With DFT (PBEsol), we obtain for CaIn$_2$SnO$_6$ (No. 146) a cell volume V (hexagonal axes) of 390.0 Å³ and a number of formula units Z of 3. Calculations on PmBN$_2$ (No. 167) with r2SCAN meta-GGA yield a cell volume V (hexagonal axes) of 866.9 Å³, a number of formula units Z of 18 and a volume per atom of 12.04 Å³. With PET-OMat-S (machine-learned potential), we obtain for RuPd$_2$NiSi$_2$ (No. 156) a cell volume V of 80.99 Å³ and a number of atoms in the cell of 6. With r2SCAN meta-GGA, we obtain for HfTi2NiPd3As4 (Pm) a cell volume V of 182.4 Å³ and a number of formula units Z of 1.